With PBE, we obtain for Pb2SSe (space group Pmm2) a unit cell volume (4 atoms) of 115.3 Å³.
With r2SCAN, we obtain for La2V2N5 (space group P1) a cell volume of 248.6 Å³, a number of formula units Z of 2 and a volume per atom of 13.81 Å³.
With EAM (force field), we obtain for TaNi5 (space group Cmmm) a conventional cell volume (12 atoms) of 138.8 Å³ and a volume per atom of 11.57 Å³.
With r2SCAN, we obtain for V3Mo7Se18 (space group R-3m) a unit cell volume (hexagonal axes) of 3510 Å³, a number of formula units Z of 6 and a volume per atom of 20.89 Å³.
With r2SCAN+rVV10, we obtain for AlAuTe2 (space group P-1) a conventional cell volume (Z = 2) of 231.4 Å³.
With optB86b-vdW, we obtain for Cl4CuGa (space group P-42c) a cell volume V (Z = 2) of 287.3 Å³ and a volume per atom of 23.94 Å³.
With r2SCAN, we obtain for CsSrDySe3 (space group P21/c) a volume of the unit cell (24 atoms) of 777.6 Å³.
With PET-OMat-S (machine-learned potential), we obtain for As2GaIn3P2 (space group Cm) a conventional cell volume of 424.6 Å³ and a number of atoms in the cell of 16.
Calculations on BMg3N3 (space group P6_3/mmc) with MS1 yield a conventional cell volume of 173.9 Å³ and a number of formula units Z of 2.
With PBE, we obtain for IrNi3 (space group R-3m) a unit cell volume (hexagonal axes) of 145.8 Å³ and a number of formula units Z of 3.
With PBE, we obtain for AgBiS2 (space group P3_121) a cell volume of 288.7 Å³ and a number of atoms in the cell of 12.
Calculations on Cl8Cu2K5 (space group Immm) with r2SCAN+rVV10 yield a volume of the unit cell (Z = 2) of 891.0 Å³.
Calculations on UCoP2 (space group P4/nmm) with LDA (remark: doubtful) yield a unit cell volume of 117.6 Å³ and a number of atoms in the cell of 8.
Calculations on Li2OsV5 (space group P-4m2) with r2SCAN yield a unit cell volume (8 atoms) of 104.8 Å³.
Calculations on CaCuGa5 (space group P4/mmm) with r2SCAN yield a unit-cell volume (7 atoms) of 126.0 Å³.
Calculations on Mg3N4W (space group Cmcm) with r2SCAN yield a cell volume of 428.5 Å³ and a number of atoms in the cell of 32.
Calculations on Cd2LaMg (space group Fm-3m) with PBEsol yield a unit cell volume (16 atoms) of 394.2 Å³ and a volume per atom of 24.63 Å³.
With PBE+D3(BJ), we obtain for Ag2PbS4Zn (space group I-42m) a unit-cell volume of 373.2 Å³, a number of atoms in the cell of 16 and a volume per atom of 23.33 Å³.
Calculations on Ni3GaB (space group Pm-3m) with r2SCAN yield a cell volume V (5 atoms) of 54.00 Å³ and a volume per atom of 10.80 Å³.
Calculations on Na2TeI6 (space group P-31m) with optB88-vdW yield a cell volume of 353.1 Å³ and a number of formula units Z of 1.
With LDA, we obtain for CoSb2W (space group P6_3/mmc) a cell volume of 141.5 Å³ and a number of atoms in the cell of 8.
With HISS+SOC, we obtain for AgCu2Ru3 (space group P4/mmm) a volume of the conventional unit cell of 81.42 Å³, a number of atoms in the cell of 6 and a volume per atom of 13.57 Å³.
With PET-OMat-S (machine-learned potential), we obtain for Al8Ca3Y (space group P3m1) a unit cell volume of 254.5 Å³, a number of formula units Z of 1 and a volume per atom of 21.21 Å³.
Calculations on AlO4ScZn (space group R3m) with PBEsol yield a volume of the conventional unit cell (hexagonal axes) of 238.1 Å³ and a number of atoms in the cell of 21.
With r2SCAN, we obtain for OsSi3Ta4 (space group I4/mcm) a unit cell volume of 487.0 Å³, a number of formula units Z of 4 and a volume per atom of 15.22 Å³.
Calculations on Al2Cu3InSe6 (space group C2) with r2SCAN+D3(BJ)-ATM yield a volume of the conventional unit cell of 532.5 Å³, a number of formula units Z of 2 and a volume per atom of 22.19 Å³.
With HSE06, we obtain for SnSi3 (space group Pmn21) a unit cell volume of 186.4 Å³ and a number of formula units Z of 2.
With PBE, we obtain for C40 TaSi2 (space group P6422) a volume of the conventional unit cell (9 atoms) of 131.9 Å³.
Calculations on Ni2O5Sn (space group P2/c) with r2SCAN+U+rVV10 yield a unit cell volume of 331.8 Å³ and a number of formula units Z of 4.
Calculations on CSnTi2 MAX phase with r2SCAN yield a cell volume V of 119.4 Å³, a number of formula units Z of 2 and a volume per atom of 14.92 Å³.
Calculations on MgAgFeF6 (space group P321) with PBE+U yield a volume of the conventional unit cell (27 atoms) of 359.1 Å³.
Calculations on Pt3Ta (space group P2_1/m) with B3LYP yield a unit cell volume of 259.2 Å³, a number of atoms in the cell of 16 and a volume per atom of 16.20 Å³.